Benchmark for CaF2 (Fm-3m)

Lattice constant a
- calculated, HSE06+D3: 5.417 Å
- calculated, LDA: 5.326 Å
- calculated, r2SCAN+D3: 5.42 Å
- calculated, SCAN: 5.415 Å
- calculated, PBE0: 5.464 Å
- calculated, AM05: 5.448 Å
- calculated, r2SCAN-L: 5.435 Å
- calculated, r2SCANh: 5.433 Å
- calculated, BLYP: 5.55 Å
- calculated, HSE06: 5.468 Å
- calculated, PBE: 5.511 Å
- calculated, PBEsol: 5.425 Å
- calculated, r²SCAN: 5.439 Å
- calculated, rVV10: 5.47 Å
- lab: 5.46 Å (host lattice for dilute Eu2+ doping)
- lab: 5.45 Å

Band gap
- calculated, GW (G0W0 from LDA): 10.75 eV
- calculated, LDA: 7.08 eV
- calculated, GW (G0W0 from PBE): 10.62 eV
- calculated, PBE0: 10.13 eV
- calculated, revPBE+D3(BJ): 7.35 eV
- calculated, HSE06@PBE: 9.48 eV
- calculated, GW (G0W0 from r2SCAN): 10.82 eV
- calculated, PBEsol: 7.21 eV
- calculated, QSGW with the vertex: 12.72 eV
- calculated, evGW0@r2SCAN: 11.25 eV
- calculated, mBJ: 10.30 eV
- calculated, TASK: 10.46 eV
- calculated, SG4: 7.24 eV
- calculated, HSE06: 9.45 eV
- lab: 12.11 eV (fluorite, 298 K)
- lab: 11.92 eV
- lab: 12.0 eV (approximate value)

C44
- calculated, AM05: 30.9 GPa
- calculated, r2SCAN+D3: 36.4 GPa
- calculated, LDA: 38.8 GPa
- calculated, r2SCAN0: 37.6 GPa
- calculated, r²SCAN: 35.4 GPa
- calculated, LAK: 37.5 GPa
- calculated, PET-OMAD-S (machine-learned potential): 34.31 GPa
- calculated, HSE06: 32.4 GPa
- calculated, PBE0: 32.7 GPa
- calculated, PET-MAD-S 1.6+D3(BJ) (machine-learned potential): 24 GPa
- calculated, vdW-DF3-opt2: 33 GPa
- calculated, PBE: 28.97 GPa
- calculated, HSEsol: 36.1 GPa
- calculated, PBEsol: 33.47 GPa
- lab: 33.8 GPa (cubic, single crystal, 298 K)

Static dielectric constant
- calculated, LDA: 7.212
- calculated, PBE0: 7.6
- calculated, B3LYP: 7.71
- calculated, BLYP: 8.75
- calculated, revPBE+D3: 8.52
- calculated, PBE+D3: 8.071
- calculated, PBE: 8.481
- calculated, PBE+D3(BJ): 8.065
- calculated, HSE06: 7.68
- calculated, r2SCAN0: 6.71
- calculated, PBEsol: 8.014
- calculated, r2SCAN+D4: 7.11
- calculated, HSEsol: 7.21
- calculated, r²SCAN: 7.21
- lab: 6.76 (at 100 kHz)

Bulk modulus
- calculated, RPBE: 66.3 GPa
- calculated, PBE: 77.99 GPa
- calculated, vdW-DF3-opt2: 85.7 GPa
- calculated, r²SCAN: 90 GPa
- calculated, vdW-DF2: 80.7 GPa
- calculated, B3LYP: 82.4 GPa
- calculated, r2SCAN, Reuss's bound at 300 K: 82.6 GPa
- calculated, LDA: 101.9 GPa
- calculated, PBE0: 83.9 GPa
- calculated, r2SCAN+rVV10: 93 GPa
- calculated, HSE06: 83.4 GPa
- calculated, LAK: 94.3 GPa
- calculated, PBEsol: 87.25 GPa
- calculated, WC: 86.33 GPa
- lab: 88 GPa (cubic, polycrystal, 293 K)

LO phonon
- calculated, r2SCAN+D4: 478 cm⁻¹
- calculated, r2SCAN+rVV10: 483 cm⁻¹
- calculated, RPBE: 430 cm⁻¹
- calculated, PBEsol: 465 cm⁻¹
- calculated, PBE0: 469 cm⁻¹
- calculated, HSEsol: 482 cm⁻¹
- calculated, PBE+D3: 459 cm⁻¹
- calculated, r2SCANh: 480 cm⁻¹
- calculated, PBE: 448 cm⁻¹
- calculated, HSE06: 469 cm⁻¹
- calculated, r2SCAN0: 487 cm⁻¹
- calculated, LDA: 487 cm⁻¹
- calculated, revPBE+D3: 454 cm⁻¹
- calculated, r²SCAN: 471 cm⁻¹
- lab: 468 cm⁻¹ (fluorite, 200 K)

Heat capacity at 300 K
- calculated, r2SCAN, quasi-harmonic to first order, at constant pressure, with the electrons' part, if any: 67.5 J/(K mol CaF2)
- calculated, PBE: 68.7 J/(K mol CaF2)
- calculated, a learned potential, quasi-harmonic to first order, at constant pressure, on a structure that the potential relaxed and DFT didn't: 66.9 J/(K mol CaF2)
- calculated, first-order quasi-harmonic phonons in HSE06 (with r2SCAN's k-mesh correction): 68.4 J/(K mol CaF2)
- calculated, PBEsol: 67.59 J/(K mol CaF2)
- calculated, r²SCAN: 66.54 J/(K mol CaF2)
- calculated, PET-OMAD-S (machine-learned potential): 67.83 J/(K mol CaF2)
- calculated, LDA: 66.12 J/(K mol CaF2)
- lab: 68.7 J/(mol K) (heat capacity, fluorite, 298 K)
- lab: 66.9 J/(mol K) (heat capacity, fluorite, single crystal, 296.5 K)

Longitudinal speed of sound
- calculated, LDA+U: 6.95 km/s
- calculated, revPBE: 6.18 km/s
- calculated, OFR2: 6.76 km/s
- calculated, SCAN: 6.84 km/s
- calculated, r²SCAN: 6.79 km/s
- calculated, optB86b-vdW: 6.61 km/s
- calculated, rev-vdW-DF2: 6.59 km/s
- calculated, LAK: 6.95 km/s
- calculated, PBEsol: 6.648 km/s
- calculated, RPBE: 6.12 km/s
- calculated, WC: 6.609 km/s
- calculated, PBE: 6.446 km/s
- calculated, PBE+D3: 6.52 km/s
- calculated, LDA: 6.934 km/s
- lab: 6.667 km/s (fluorite, 298 K, Hill average of single-crystal constants, pulse ultrasonic)
- lab: 6.68 km/s (fluorite)
- lab: 6.66 km/s (fluorite, polycrystal)
- lab: 6.655 km/s (fluorite, 298 K, Hill average of single-crystal constants, pulse ultrasonic)

Young's modulus
- calculated, HSEsol: 116 GPa
- calculated, PBEsol+D3(BJ): 116.3 GPa
- calculated, r²SCAN: 114 GPa
- calculated, r2SCAN+rVV10: 117 GPa
- calculated, PBE: 98.49 GPa
- calculated, RPBE: 84.1 GPa
- calculated, PBE0: 108 GPa
- calculated, optB86b-vdW: 107 GPa
- calculated, AM05: 104 GPa
- calculated, vdW-DF3-opt2: 108 GPa
- calculated, vdW-DF-cx: 106 GPa
- calculated, HSE06: 107 GPa
- calculated, PBEsol: 108.9 GPa
- calculated, LDA: 123 GPa
- lab: 96 GPa

Debye temperature
- calculated, LDA: 531.6 K
- calculated, revPBE: 451 K
- calculated, r²SCAN: 518 K
- calculated, PBE: 484.4 K
- calculated, revTPSS: 500 K
- calculated, HSE06: 505 K
- calculated, PBE0: 506 K
- calculated, SevenNet-0 (machine-learned potential): 462.7 K
- calculated, AM05: 490 K
- calculated, r2SCANh: 522 K
- calculated, revPBE+D3: 475 K
- calculated, rVV10: 496 K
- calculated, PBEsol: 504.9 K
- calculated, r2SCAN0: 529 K
- lab: 474 K (from Debye-type fit to thermal expansion)